First-principles data

r2SCAN+U gives CdV2O(PO4)2 (Pnma, No. 62) an electron mass (along b) of 2.1 m_e.